Task: estimate the r2SCAN+rVV10 result for LaMnInTe₃ (#63) (remark: has imaginary modes).
Answer: most imaginary phonon frequency -15 cm^-1, maximum phonon wavenumber 205 cm^-1 and frequency of the uppermost LO branch as q → 0 204 cm^-1